First-principles data

Fm-3m Li3Sb(111) on R-3m Bi2Te3(0001) was studied in r²SCAN+rVV10, where its work of interfacial separation equals 0.56 J/m2 and its closest atomic contact across the interface equals 2.78 Å. Fe2IrAu in C2/m was studied in vdW-DF-cx, where its electronic density of states near the Fermi level (within about 0.4 eV) equals 0.886 states/eV per atom, its spin polarisation near the Fermi level equals -31.49 % and its maximum site-projected spin moment equals 2.891 μB. the In$_{x}$Ga$_{1-x}$As (x = 0.5625)–In$_{0.4375}$Al$_{0.5625}$As$_{0.5}$P$_{0.5}$ heterointerface, pseudomorphic on InP(001) was studied in HSE06+SOC, where its barrier height for electrons going from In$_{0.5625}$Ga$_{0.4375}$As to In$_{0.4375}$Al$_{0.5625}$As$_{0.5}$P$_{0.5}$ equals 0.729 eV, its barrier height for holes going from In$_{0.5625}$Ga$_{0.4375}$As to In$_{0.4375}$Al$_{0.5625}$As$_{0.5}$P$_{0.5}$ equals 0.421 eV, its calculated band gap of In$_{0.5625}$Ga$_{0.4375}$As equals 0.601 eV and its calculated band gap of In$_{0.4375}$Al$_{0.5625}$As$_{0.5}$P$_{0.5}$ equals 1.75 eV. Within DFT-PBEsol, Tl$_{2}$Se in P$\bar{3}$m1 is found to have a V/N of 30.8 Å³ per atom. Within DFT-r2SCAN, Mg(NO$_{3}$)$_{2}$ in Pa$\bar{3}$ (remark: without LO-TO splitting) is found to have a highest Γ-point phonon frequency of 1505 cm^-1. Fe$_{3}$Pd$_{5}$ in Cmmm was studied in DFT-r2SCAN, where its net magnetic moment μ equals 1.44 μB per atom. Within DFT-HSE06, MgWFe$_{4}$ in F$\bar{4}$3m is found to have a calculated band gap of 0.00 eV. La$_{2}$Cu$_{6}$P$_{3}$ in P$\bar{6}$2m was studied in DFT-r2SCAN, where its crystallographic density D$_{x}$ equals 6.91 g/cm³. Within DFT-r2SCAN, Y$_{3}$RuCu$_{2}$ in P4/mmm is found to have a magnitude of the Cu quadrupole coupling constant of 2.88 MHz and a Cu NQR frequency ν$_{NQR}$ (highest line) of 1.44 MHz. SrIrO$_{6}$I in P312 was studied in r²SCAN+rVV10, where its formation enthalpy equals -1.32 eV/atom. Within DFT-HSE06, CaAg$_{2}$F$_{5}$ in Pbcn is found to have a calculated band gap of 0.00 eV. rhombohedral PdCoO$_{2}$(01$\bar{1}$2) on cubic TbHg(100) was studied in r²SCAN+rVV10, where its work of interfacial separation equals 3.95 J/m2, its closest atomic contact across the interface equals 2.09 Å and its contact potential equals 1.71 eV.